First-principles data

## HgPbSe2 in Amm2
DFT (LDA) results
volume of the unit cell: 193.7 Å³
number of atoms in the cell: 8
volume per atom: 24.21 Å³

## CdHfO3 in R3c
DFT-r2SCAN results
volume of the unit cell (hexagonal axes, 30 atoms): 382.8 Å³

## Sc2Fe in I4/mcm
DFT (LDA) results
volume of the unit cell: 204.7 Å³
number of atoms in the cell: 12

## Pb2Rh3S2 in R-3m
DFT-r2SCAN results
volume of the unit cell (hexagonal axes, Z = 3): 400.4 Å³

## NiAs-type MgS
DFT-PBE results
volume of the unit cell (4 atoms): 71.62 Å³
volume per atom: 17.91 Å³

## Ni6SiGa in P4/mmm
PET-OMat-S (machine-learned potential) results
volume of the unit cell: 88.41 Å³
number of atoms in the cell: 8

## Cr3Mo3Ge2 in R32
PET-OMat-S (machine-learned potential) results
volume of the unit cell (hexagonal axes): 328.1 Å³
number of atoms in the cell: 24

## W5V2 in C2/m
MACE-MPA-0 (machine-learned potential) results
volume of the unit cell (14 atoms): 215.7 Å³